crystal & symmetry & functional & energy of formation [eV/atom] \\
\hline
Li$_2$CoCr$_2$O$_6$ & C2/m, #12 & r2SCAN+U & -2.01 \\